Q: What does HISS give for Mg$_6$HfO$_8$ (Fm-3m)?
A: The volume of the unit cell (60 atoms) is 623.3 Å³.

Task: estimate the SCAN result for SnGeO$_4$ (Cmmm).
Answer: volume of the unit cell 128.3 Å³, number of formula units Z 2 and volume per atom 10.69 Å³